According to r²SCAN+D4, beta-hafnium nitride bromide has a cell volume V (hexagonal axes) of 334.3 Å³ and a number of atoms in the cell of 18.
According to HSE06, Al2Ga2P3Sb in C2 has a cell volume V of 357.8 Å³ and a number of formula units Z of 2.
At the r²SCAN+rVV10 level, MnCuP in P42/mmc shows a cell volume V of 85.68 Å³ and a number of atoms in the cell of 6.
According to PBE, Fe3TeO6 in R3 has a cell volume V (hexagonal axes, 30 atoms) of 340.6 Å³ and a volume per atom of 11.35 Å³.
According to HSE06, Al2SiSe in R32 has a cell volume V (hexagonal axes, 36 atoms) of 1047 Å³ and a volume per atom of 29.09 Å³.
According to HSE06+D3, F (fluorine) in Cmce has a cell volume V (8 atoms) of 124.6 Å³.
At the r²SCANh level, Li2PtO3 (lithium platinate) in C2/m shows a cell volume V (Z = 4) of 220.3 Å³.
At the r²SCAN+rVV10 level, Bi11Ni7CoZrEr10 in P1 shows a cell volume V (Z = 1) of 692.1 Å³.
At the HSE06 level, Ni2RuCoSi2 in Pmn21 shows a cell volume V of 139.4 Å³ and a number of atoms in the cell of 12.
According to rVV10, WTaSe3S in Pm has a cell volume V of 127.6 Å³ and a number of atoms in the cell of 6.
According to r²SCAN+D3(BJ), VZrBr6 in P-31m has a cell volume V of 241.7 Å³ and a number of formula units Z of 1.
According to PBEsol, In3AuPt2Y3 in P-62m has a cell volume V (Z = 1) of 192.3 Å³ and a volume per atom of 21.37 Å³.